Computed values

Crystal, Symmetry, Method, Result
Pd12Ga3Al, P4/mmm, r²SCAN, energy above hull 60 meV/atom; cohesive energy 4.32 eV/atom; states at Fermi level 0.79 per eV per atom; unenhanced Sommerfeld coefficient 29.9 mJ/(mol K²); density 10.74 g/cm³
Ga₄Zn₃PdCa₂, "P-4m2, #115", r²SCAN, energy above hull 45 meV/atom; cohesive energy 2.87 eV/atom; states at Fermi level 0.39 per eV per atom; unenhanced Sommerfeld coefficient 9.2 mJ/(mol K²); density 5.84 g/cm³
Sc₄C₇, "P2₁/c, #14", r²SCAN, energy above hull 33 meV/atom; cohesive energy 6.75 eV/atom; states at Fermi level 0.03 per eV per atom; unenhanced Sommerfeld coefficient 0.8 mJ/(mol K²); density 3.36 g/cm³
OsCuBaO₅, "C2/c, #15", r²SCAN, energy above hull 42 meV/atom; cohesive energy 5.12 eV/atom; states at Fermi level 0.38 per eV per atom; unenhanced Sommerfeld coefficient 7.04 mJ/(mol K²); density 7.16 g/cm³; formation energy with spin-orbit coupling -1.591 eV/atom